| compound | space group | theory | vibrational free energy at 50 K [meV/atom] | vibrational free energy at 100 K [meV/atom] | vibrational free energy at 200 K [meV/atom] | vibrational free energy at 298 K [meV/atom] | vibrational free energy at 600 K [meV/atom] | vibrational free energy at 1000 K [meV/atom] |
|---|---|---|---|---|---|---|---|---|
| MnTi2SbO8 | Cmmm, No. 65 | r2SCAN+U | 73 | 72 | 66 | 53 | -23 | -178 |
| RbSc5Te8 | C2/m | r2SCAN+rVV10 | 22 | 16 | -10 | -48 | -207 | -478 |
| Mg3Cr2Si3O12 | Ia-3d, No. 230 | r2SCAN+U | 85 | 85 | 79 | 67 | -3 | -147 |
| PtSnS4 | P2/m, No. 10 | r2SCAN+rVV10 | 43 | 41 | 28 | 5 | -106 | -312 |
| CaInVF6 | P312, No. 149 | r2SCAN+U | 43 | 38 | 20 | -8 | -133 | -356 |
| ErBO3 | C2/c, No. 15 | DFT-r2SCAN | 95 | 94 | 87 | 74 | 6 | -136 |
| BaAl2TeO6 | C2/c, No. 15 | DFT-r2SCAN | 71 | 70 | 60 | 43 | -43 | -212 |
| TlAg2AsS4 | I222, No. 23 | DFT-r2SCAN | 27 | 19 | -10 | -49 | -211 | -486 |